Calculated properties

* C$_{2}$H$_{7}$N$_{3}$S$_{2}$ (P$\bar{1}$, triclinic): PET-OMAD-S+D3(BJ) (machine-learned potential) conventional cell volume 251.6 Å³, number of formula units Z 2
* MnMgCl$_{6}$ (R$\bar{3}$, rhombohedral): PBE unit cell volume (hexagonal axes) 537.8 Å³, number of atoms in the cell 24
* Cu$_{4}$LaCe (F$\bar{4}$3m, cubic): PET-OMat-S (machine-learned potential) volume of the conventional unit cell (24 atoms) 429.4 Å³
* FeNiSi (P63/mmc): r²SCAN cell volume (6 atoms) 66.96 Å³
* SnBa$_{4}$Ge$_{3}$O$_{12}$ (P1, triclinic): HSE06 unit cell volume 350.7 Å³, number of formula units Z 1
* Al$_{2}$Cd$_{4}$AuIr (R3m, rhombohedral): SevenNet-l3i5 (machine-learned potential) conventional cell volume (hexagonal axes) 491.1 Å³, number of atoms in the cell 24
* Nb2C (P-3m1): PET-MAD-S 1.6 (machine-learned potential) conventional cell volume 42.54 Å³, number of atoms in the cell 3
* Co2Si2Ge (P-3m1): PBEsol conventional cell volume 61.31 Å³, number of atoms in the cell 5, volume per atom 12.26 Å³